According to r²SCAN+rVV10, NaCs3Te2 (space group Ibam) has a volume of 47.2 Å3/atom.
According to r²SCAN+rVV10, C8H4N2S2 (space group P2_1/c) has an electric field gradient Vzz at N of -7.92 ×10²¹ V/m², a ηQ(N) of 0.07, a N NQCC (absolute value) of 3.91 MHz, a highest-frequency N NQR line of 3.00 MHz, an electric field gradient Vzz at S of 16.4 ×10²¹ V/m² and a ηQ(S) of 0.71.
According to r2SCAN, Ti2PtCu (space group P21/m) has a bulk modulus K of 163 GPa.
At the MACE-MPA-0 (machine-learned potential) level, Cu3ScMg2 (space group P4/mmm) (remark: without LO-TO splitting) shows a highest-frequency Γ mode without LO–TO splitting of 245 cm^-1.
At the r2SCAN level, In3La2 (space group Fdd2) shows a mean atoms-in-molecules (AIM) charge on La of 1.30 e and a mean atoms-in-molecules (AIM) charge on In of -0.86 e.
According to PET-OMat-S (machine-learned potential), Co2Lu2O3Se2 (space group I4/mmm) (remark: not the ground state) has a bulk modulus K of 89 GPa.
According to r²SCAN+rVV10, cubic HoTe (100) with a CrB-type TaB (010) overlayer has a work of separation per unit area of 2.37 J m⁻², a d_min (film–substrate) of 2.75 Å and a V_CPD of 1.12 eV.
At the r2SCAN level, Sn7GeO16 (space group Immm) shows an elastic stiffness constant C11 of 424 GPa, an elastic stiffness constant C12 of 8.7 GPa, an elastic stiffness constant C13 of 164 GPa, an elastic stiffness constant C22 of 425 GPa, an elastic stiffness constant C23 of 142 GPa and an elastic stiffness constant C33 of 452 GPa.
At the BEEF-vdW level, AlAgY (space group P6_3/mmc) (remark: doubtful: the average over energy may be far from the value at the Fermi level itself, and can even change the other way) shows a DOS near EF (about ±0.2 eV) of 0.698 states/eV per atom.
According to PBEsol+SOC, ZnNb2Hf2 (space group I4/mmm) has a high-energy cut-off of the phonon spectrum of 27 meV.
At the r²SCAN+rVV10 level, AgAsBr4 (space group C2/c) shows an electron effective mass of 1.70 m0.
According to HSE06, F on C's site next to P on Si's site in 4H-SiC (space group P63mc) has a total magnetic moment in charge state +3 of 1 Bohr magnetons, a total magnetic moment in charge state +2 of 0 Bohr magnetons, a total magnetic moment in charge state +1 of 1 Bohr magnetons and a total magnetic moment in charge state 0 of 0 Bohr magnetons.
At the r²SCAN+rVV10 level, rhombohedral Sb2Te2Se (0001) with a pyroxene-type BiGaO3 (010) overlayer shows a work of separation per unit area of 0.215 J m⁻², a d_min (film–substrate) of 3.72 Å and an interface dipole Δ of -0.0441 eV.
At the r²SCAN+rVV10 level, Sn2CaRb3Cl9 (space group P-3m1) shows an avg. Bader vol. (Rb) of 33.4 Å3, an avg. Bader vol. (Ca) of 12.5 Å3, an avg. Bader vol. (Sn) of 20.6 Å3 and an avg. Bader vol. (Cl) of 36.5 Å3.
At the r²SCAN+rVV10 level, La8SiSb5 (space group I-4) shows a N(EF) including spin-orbit coupling of 1.08 per eV per atom.
According to r²SCAN+rVV10, P42/ncm AuBr(001) on I4/mmm Rb2HgO2(001) has a work of separation per unit area of 0.375 J m⁻², a d_min (film–substrate) of 2.85 Å and an interface dipole Δ of 1.28 eV.